According to PBEsol+DMFT, vanadium molybdenum manganese germanide (VMoMnGe) [F$\bar{4}$3m] (remark: not the ground state) has a Sommerfeld coefficient γ of 17.160 mJ/(mol K²).
According to PBEsol+DMFT, intermetallic Fe$_{3}$InSn$_{2}$ [P6/mmm] (under an applied pressure of 4 GPa) has a Sommerfeld coefficient γ of 190.20 mJ/(mol K²).
According to PBEsol+DMFT, VWS₂Te₂ [#187] has a Sommerfeld coefficient γ of 20.394 mJ/(mol K²).
According to PBEsol+DMFT, Zr2VReGe2 [P-4m2] has a Sommerfeld coefficient γ of 11.838 mJ/(mol K²).
According to PBEsol+DMFT, Nb4GaC2P [P-6m2] has a Sommerfeld coefficient γ of 7.688 mJ/(mol K²).
At the PBEsol+DMFT level, V4N [Pm-3m] shows a Sommerfeld coefficient γ of 20.385 mJ/(mol K²).
According to PBEsol+DMFT, intermetallic MoCuAl$_{2}$ [P4/mmm] has a Sommerfeld coefficient γ of 8.472 mJ/(mol K²).
At the PBEsol+DMFT level, the (0001) surface of CoPt2Al4 [R-3m] (13.5 Å film) shows a Sommerfeld coefficient γ of 2.751 mJ/(mol K²).
At the PBEsol+DMFT level, Zr2Fe7 [C2/m] shows a Sommerfeld coefficient γ of 134.28 mJ/(mol K²).
According to PBEsol+DMFT, VPt3 [Pm-3m] has a Sommerfeld coefficient γ of 42.88 mJ/(mol K²).
At the PBEsol+DMFT level, a (001) film of RuFeIr3 (about 10 Å thick (on the ordered crystal's own axes), with Pt for the outermost Ir) shows a Sommerfeld coefficient γ of 25.510 mJ/(mol K²).
At the PBEsol+DMFT level, L10 PtPd [P4/mmm] (lattice fixed to that of MnPd) shows a Sommerfeld coefficient γ of 6.168 mJ/(mol K²).
At the PBEsol+DMFT level, a (110) slab of intermetallic TaW$_{2}$Mo [Fm$\bar{3}$m] (4.5 Å thin film) shows a Sommerfeld coefficient γ of 8.100 mJ/(mol K²).
According to PBEsol+DMFT, scandium titanium iron carbide (ScTiFe$_{2}$C) [P4/mmm] has a Sommerfeld coefficient γ of 22.045 mJ/(mol K²).
According to PBEsol+DMFT, sodium titanium hafnium telluride (NaTiHfTe$_{4}$) [Cm] has a Sommerfeld coefficient γ of 14.154 mJ/(mol K²).
According to PBEsol+DMFT, intermetallic CoPt$_{6}$In [P4/mmm] ((001) plane strained biaxially by +1%, remaining dimensions unchanged) (remark: not the ground state) has a Sommerfeld coefficient γ of 79.296 mJ/(mol K²).